DFT results

| Compound | Symmetry | Method | Energy above the ground-state hull [meV/atom] | E_coh [eV/atom] | DOS at the Fermi level [per eV per atom] | Bare linear specific-heat coefficient γ_b [mJ/(mol K²)] | Mass density [g cm⁻³] |
|---|---|---|---|---|---|---|---|
| monoclinic La₄CoRh intermetallic | C2/m | DFT (r2SCAN) | 62 | 4.60 | 0.92 | 13.02 | 6.41 |